{"formula": "ScPdCu (100) surface", "sg": "Cmcm, orthorhombic", "case": "8.5-Å-thick slab", "xc": "r2SCAN", "mean distance to the closest neighbouring atom [angstrom]": 2.621, "separation of the film's two opposite outermost atomic planes [angstrom]": 6.394, "shortest interatomic contact [angstrom]": 2.556}
{"formula": "Ca2Ru2As2N", "sg": "C2/m, monoclinic", "xc": "r2SCAN", "bare conduction-electron plasma energy Ep [eV]": 2.94, "smallest principal Drude plasma energy ħω_p [eV]": 1.51, "lowest volume plasmon energy Ep [eV]": 17.45, "−Re(ε)/Im(ε) at a wavelength of 633 nm": 0.03, "fraction of incident sunlight absorbed by an opaque specimen [%]": 51, "visible light transmittance of a 10 nm film [%]": 33}
{"formula": "WFe3", "sg": "P4/mmm, tetragonal", "xc": "r2SCAN", "N(EF) with SOC [per eV per atom]": 0.52, "binding energy per atom relative to free atoms (SOC included) [eV per atom]": 5.25}
{"formula": "BaAgGaSn2", "sg": "I4mm, tetragonal", "xc": "WC", "ΔHf [eV per atom]": -0.51}
{"formula": "Bi4P3Se", "sg": "Pm, monoclinic", "xc": "LDA", "average volume per atom [Å^3/atom]": 25.2}
{"formula": "RbHI3", "sg": "C2/m, monoclinic", "xc": "r2SCAN+rVV10", "average QTAIM atomic volume of Rb [Å³]": 30.0, "average QTAIM atomic volume of H [Å³]": 6.4, "average QTAIM atomic volume of I [Å³]": 52.9}
{"formula": "BaAg2GeSe4", "sg": "I222, orthorhombic", "xc": "r2SCAN+rVV10", "energy separation ΔE to the next valence band [eV]": 1.65}
{"formula": "Pb2CoWO6", "sg": "C2/m", "xc": "r2SCAN+U", "energy above hull (E_hull) [meV atom⁻¹]": 19, "ρ_calc [g/cm³]": 9.78}
{"formula": "SrCaN", "sg": "C2/m", "xc": "r2SCAN+rVV10", "average volume per atom [Å^3/atom]": 26.5}
{"formula": "InAlS3", "sg": "Cmc2_1, orthorhombic", "xc": "r2SCAN and r2SCAN+rVV10", "static k value": 9.7}
{"formula": "Tl2CoF4", "sg": "C2/m, monoclinic", "xc": "r2SCAN+U", "closest Co–F contact distance [angstrom]": 2.02, "closest Tl–F contact distance [angstrom]": 2.71}
{"formula": "NiRhSn2", "sg": "Pmc2_1, orthorhombic", "xc": "r2SCAN", "bare conduction-electron plasma energy Ep [eV]": 4.04, "smallest principal Drude plasma energy ħω_p [eV]": 3.10, "lowest volume plasmon energy Ep [eV]": 15.52, "−Re(ε)/Im(ε) at a wavelength of 633 nm": 0.05, "fraction of incident sunlight absorbed by an opaque specimen [%]": 44, "visible light transmittance of a 10 nm film [%]": 27}
{"formula": "Mg3MoN4", "sg": "Pmn2_1, orthorhombic", "case": "carbon atom occupying a nitrogen lattice site, 4b (0.23, 0.68, 0.6), μi set by the competing phases the host would decompose into", "xc": "r2SCAN with HSE06 band edges", "formation energy for EF in the middle of the band gap [eV]": 2.86}
{"formula": "Y3Ga3Si2", "sg": "Cmcm", "xc": "r2SCAN", "electric field gradient (EFG) Vzz at silicon nuclei [×10²¹ V/m²]": -2.34, "asymmetry parameter of the electric field gradient at Si": 0.64}
{"formula": "Gd5V2O12", "sg": "C2, monoclinic", "xc": "r2SCAN+U and HSE06", "stiffness matrix element C46 [GPa]": 8.1}
{"formula": "TaNb2Au", "sg": "Cmmm, orthorhombic", "xc": "r2SCAN", "average QTAIM atomic volume of Ta [Å³]": 17.9, "average QTAIM atomic volume of Nb [Å³]": 16.5, "average QTAIM atomic volume of Au [Å³]": 20.0}
{"formula": "CaAu8Al2", "sg": "C2/m, monoclinic", "xc": "HSE06", "theoretical band gap Eg [eV]": 0.00}
{"formula": "TiW", "sg": "Amm2, orthorhombic", "xc": "r2SCAN", "N(EF) with SOC [per eV per atom]": 0.96, "binding energy per atom relative to free atoms (SOC included) [eV per atom]": 6.12}
{"formula": "Co4Fe2AlGa", "sg": "Pmmn, orthorhombic", "case": "superlattice with 2/2 periodicity", "xc": "PBEsol", "ρ_calc [g/cm³]": 8.271, "mean distance to the closest neighbouring atom [angstrom]": 2.432, "a [angstrom]": 3.980, "lattice parameter b [angstrom]": 5.625, "lattice constant c [angstrom]": 7.965, "mean interatomic distance between aluminum and its 8 nearest neighbouring atoms [angstrom]": 2.436}
{"formula": "HfZr4O", "sg": "C2/c, monoclinic", "xc": "r2SCAN", "theoretical Eg (with SOC) [eV]": 0.00}
{"formula": "La6SnBi2Te3", "sg": "C2/m", "xc": "r2SCAN+rVV10", "electric field gradient (EFG) Vzz at tin nuclei [×10²¹ V/m²]": 1.56, "asymmetry parameter of the electric field gradient at Sn": 0.46, "electric field gradient (EFG) Vzz at bismuth nuclei [×10²¹ V/m²]": 4.31, "asymmetry parameter of the electric field gradient at Bi": 0.27, "size of the Bi NMR quadrupolar coupling CQ [MHz]": 44.0, "frequency of the uppermost Bi NQR line [MHz]": 7.29}
{"formula": "Cs2VTeSe2", "sg": "C2/m", "xc": "HSE06", "largest unsigned sphere-projected magnetic moment among vanadium sites [μB]": 0.81}
{"formula": "TaNbCo4", "sg": "F-43m", "xc": "r2SCAN", "theoretical Eg (with SOC) [eV]": 0.00}
{"formula": "Ba2Ca2Cu3HgO8", "sg": "P4/mmm", "xc": "r2SCAN", "energy above hull (E_hull) [meV atom⁻¹]": 2, "cohesive energy [eV per atom]": 4.61, "ρ_calc [g/cm³]": 6.11, "formation energy E_f calculated with spin–orbit coupling (SOC) [eV per atom]": -1.921}